According to r²SCAN + SOC, CB electrons in tellurium trioxide (TeO3) (R-3c) has a peak relaxation-time-normalized power factor at 300 K of 3.0 ×10¹⁰ W/(m K² s), a peak relaxation-time-normalized power factor at 600 K of 8.1 ×10¹⁰ W/(m K² s) and a peak relaxation-time-normalized power factor at 900 K of 15 ×10¹⁰ W/(m K² s).
According to HSE06 + SOC, holes in the valence band of sodium tellurite (Na2TeO3) (P21/c) has a peak relaxation-time-normalized power factor at 300 K of 6.8 ×10¹⁰ W/(m K² s), a peak relaxation-time-normalized power factor at 600 K of 14 ×10¹⁰ W/(m K² s) and a peak relaxation-time-normalized power factor at 900 K of 20 ×10¹⁰ W/(m K² s).
According to r²SCAN + SOC, CB electrons in Ca2Zn2As3 (C2/m) (remark: The undoped crystal's own electrons and holes change the coefficient by 10 μV/K or more up to 10¹⁸ per cm³ at 600 K and up to 10¹⁹ at 900 K, and the second set's often at heavier doping and lower temperature too. Those values, of which some even have their sign reversed, hang on the gap, and on giving electrons and holes the same relaxation time. r2SCAN usually makes a gap too narrow. HSE06 gives these bands a gap of 0.80 eV) has a peak relaxation-time-normalized power factor at 300 K of 7.9 ×10¹⁰ W/(m K² s), a peak relaxation-time-normalized power factor at 600 K of 15 ×10¹⁰ W/(m K² s) and a peak relaxation-time-normalized power factor at 900 K of 19 ×10¹⁰ W/(m K² s).
At the r²SCAN + SOC level, CB electrons in tantalum nickel sulfide (Ta2NiS5) (Cmcm) (remark: The undoped crystal's own electrons and holes change the coefficient by 10 μV/K or more up to 10²⁰ per cm³ at 300 K, up to 10²⁰ at 600 K and up to 10²¹ at 900 K, and the second set's often at heavier doping and lower temperature too. Those values hang on the gap, and on giving electrons and holes the same relaxation time. r2SCAN usually makes a gap too narrow. HSE06 gives these bands a gap of 0.46 eV) shows a peak relaxation-time-normalized power factor at 300 K of 13 ×10¹⁰ W/(m K² s), a peak relaxation-time-normalized power factor at 600 K of 18 ×10¹⁰ W/(m K² s) and a peak relaxation-time-normalized power factor at 900 K of 28 ×10¹⁰ W/(m K² s).
At the HSE06 + SOC level, electrons in Sr2Pb (Pnma) shows a max. power factor/τ (Seebeck magnitude ≥ 100 μV/K, T = 600 K) of 27 ×10¹⁰ W/(m K² s).
At the HSE06 + SOC level, holes in the valence band of GeNb2O6 (C2/c) shows a peak relaxation-time-normalized power factor at 300 K of 9.3 ×10¹⁰ W/(m K² s), a peak relaxation-time-normalized power factor at 600 K of 16 ×10¹⁰ W/(m K² s) and a peak relaxation-time-normalized power factor at 900 K of 18 ×10¹⁰ W/(m K² s).
At the r²SCAN + SOC level, electrons in ZrP2S6 (P42/m) shows a peak relaxation-time-normalized power factor at 300 K of 3.9 ×10¹⁰ W/(m K² s), a peak relaxation-time-normalized power factor at 600 K of 10 ×10¹⁰ W/(m K² s) and a peak relaxation-time-normalized power factor at 900 K of 17 ×10¹⁰ W/(m K² s).
According to r²SCAN + SOC, holes in the valence band of Cu2InAlSe3S (P1) (remark: The undoped crystal's own electrons and holes change the coefficient by 10 μV/K or more up to 10¹⁹ per cm³ at 900 K, and the second set's often at heavier doping and lower temperature too. Those values hang on the gap, and on giving electrons and holes the same relaxation time. r2SCAN usually makes a gap too narrow. HSE06 gives these bands a gap of 1.55 eV) has a peak relaxation-time-normalized power factor at 300 K of 17 ×10¹⁰ W/(m K² s), a peak relaxation-time-normalized power factor at 600 K of 43 ×10¹⁰ W/(m K² s) and a peak relaxation-time-normalized power factor at 900 K of 59 ×10¹⁰ W/(m K² s).
At the r²SCAN + SOC level, holes in the valence band of barium magnesium carbonate (BaMg(CO3)2) (R-3c) shows a peak relaxation-time-normalized power factor at 300 K of 7.4 ×10¹⁰ W/(m K² s), a peak relaxation-time-normalized power factor at 600 K of 19 ×10¹⁰ W/(m K² s) and a peak relaxation-time-normalized power factor at 900 K of 27 ×10¹⁰ W/(m K² s).
At the r²SCAN + SOC level, CB electrons in ordered Ba0.75Sr0.25O (Cmmm) shows a peak relaxation-time-normalized power factor at 300 K of 9.4 ×10¹⁰ W/(m K² s), a peak relaxation-time-normalized power factor at 600 K of 29 ×10¹⁰ W/(m K² s) and a peak relaxation-time-normalized power factor at 900 K of 54 ×10¹⁰ W/(m K² s).
According to HSE06 + SOC, CB electrons in zavaritskite (bismuth oxyfluoride) (P4/nmm) has a max. power factor/τ (Seebeck magnitude ≥ 100 μV/K, T = 900 K) of 17 ×10¹⁰ W/(m K² s).
According to HSE06 + SOC, holes in the valence band of LiSr2SiO4F (P21/m) has a peak relaxation-time-normalized power factor at 300 K of 12 ×10¹⁰ W/(m K² s), a peak relaxation-time-normalized power factor at 600 K of 27 ×10¹⁰ W/(m K² s) and a peak relaxation-time-normalized power factor at 900 K of 36 ×10¹⁰ W/(m K² s).
According to HSE06 + SOC, CB electrons in β-ruthenium tetraphosphide (P-1) has a peak relaxation-time-normalized power factor at 300 K of 17 ×10¹⁰ W/(m K² s), a peak relaxation-time-normalized power factor at 600 K of 38 ×10¹⁰ W/(m K² s) and a peak relaxation-time-normalized power factor at 900 K of 53 ×10¹⁰ W/(m K² s).
According to r²SCAN + SOC, electrons in CuPt-ordered Ga2AsP (R3m) has a max. power factor/τ (Seebeck magnitude ≥ 100 μV/K, T = 300 K) of 14 ×10¹⁰ W/(m K² s) and a max. power factor/τ (Seebeck magnitude ≥ 100 μV/K, T = 600 K) of 70 ×10¹⁰ W/(m K² s).
At the r²SCAN + SOC level, CB electrons in PtSe (P42/mmc) (remark: The undoped crystal's own electrons and holes change the coefficient by 10 μV/K or more up to 10¹⁸ per cm³ at 300 K, up to 10¹⁹ at 600 K and up to 10²⁰ at 900 K, and the second set's often at heavier doping and lower temperature too. Those values, of which some even have their sign reversed, hang on the gap, and on giving electrons and holes the same relaxation time. r2SCAN usually makes a gap too narrow. HSE06 gives these bands a gap of 1.07 eV) shows a max. power factor/τ (Seebeck magnitude ≥ 100 μV/K, T = 300 K) of 3.8 ×10¹⁰ W/(m K² s), a max. power factor/τ (Seebeck magnitude ≥ 100 μV/K, T = 600 K) of 11 ×10¹⁰ W/(m K² s) and a max. power factor/τ (Seebeck magnitude ≥ 100 μV/K, T = 900 K) of 38 ×10¹⁰ W/(m K² s).
At the HSE06 + SOC level, CB electrons in Hf2TiS6 (C2/m) shows a peak relaxation-time-normalized power factor at 300 K of 23 ×10¹⁰ W/(m K² s), a peak relaxation-time-normalized power factor at 600 K of 48 ×10¹⁰ W/(m K² s) and a peak relaxation-time-normalized power factor at 900 K of 65 ×10¹⁰ W/(m K² s).
According to HSE06, CB electrons in In7Te10 (R32) has a peak relaxation-time-normalized power factor at 300 K of 14 ×10¹⁰ W/(m K² s), a peak relaxation-time-normalized power factor at 600 K of 18 ×10¹⁰ W/(m K² s) and a peak relaxation-time-normalized power factor at 900 K of 19 ×10¹⁰ W/(m K² s).
According to HSE06 + SOC, holes in the valence band of Ba2HfTiO6 (P4mm) has a peak relaxation-time-normalized power factor at 300 K of 13 ×10¹⁰ W/(m K² s), a peak relaxation-time-normalized power factor at 600 K of 30 ×10¹⁰ W/(m K² s) and a peak relaxation-time-normalized power factor at 900 K of 54 ×10¹⁰ W/(m K² s).
According to HSE06 + SOC, holes in the valence band of niobium oxyphosphate (NbO(PO4)) (P4/n) has a peak relaxation-time-normalized power factor at 300 K of 28 ×10¹⁰ W/(m K² s), a peak relaxation-time-normalized power factor at 600 K of 48 ×10¹⁰ W/(m K² s) and a peak relaxation-time-normalized power factor at 900 K of 58 ×10¹⁰ W/(m K² s).
At the HSE06 + SOC level, CB electrons in defect chalcopyrite zinc aluminum telluride shows a peak relaxation-time-normalized power factor at 300 K of 12 ×10¹⁰ W/(m K² s), a peak relaxation-time-normalized power factor at 600 K of 42 ×10¹⁰ W/(m K² s) and a peak relaxation-time-normalized power factor at 900 K of 81 ×10¹⁰ W/(m K² s).
According to HSE06 + SOC, holes in Na2GeTeO6 (P-31c) (remark: The holes are so heavy that they may hop rather than move in bands, which the calculation assumes) has a peak relaxation-time-normalized power factor at 300 K of 11 ×10¹⁰ W/(m K² s), a peak relaxation-time-normalized power factor at 600 K of 11 ×10¹⁰ W/(m K² s) and a peak relaxation-time-normalized power factor at 900 K of 10 ×10¹⁰ W/(m K² s).
According to HSE06 + SOC, holes in the valence band of AgZnPS4 (Pna21) has a max. power factor/τ (Seebeck magnitude ≥ 100 μV/K, T = 300 K) of 8.0 ×10¹⁰ W/(m K² s).
According to r²SCAN + SOC, holes in K2PtTe2 (Immm) (remark: The undoped crystal's own electrons and holes change the coefficient by 10 μV/K or more up to 10¹⁹ per cm³ at 900 K, and the second set's often at heavier doping and lower temperature too. Those values, of which some even have their sign reversed, hang on the gap, and on giving electrons and holes the same relaxation time. r2SCAN usually makes a gap too narrow. HSE06 gives these bands a gap of 1.39 eV) has a peak relaxation-time-normalized power factor at 300 K of 34 ×10¹⁰ W/(m K² s), a peak relaxation-time-normalized power factor at 600 K of 62 ×10¹⁰ W/(m K² s) and a peak relaxation-time-normalized power factor at 900 K of 75 ×10¹⁰ W/(m K² s).
According to r²SCAN + SOC, CB electrons in SnGe2F8 (C2/m) has a peak relaxation-time-normalized power factor at 300 K of 18 ×10¹⁰ W/(m K² s), a peak relaxation-time-normalized power factor at 600 K of 35 ×10¹⁰ W/(m K² s) and a peak relaxation-time-normalized power factor at 900 K of 50 ×10¹⁰ W/(m K² s).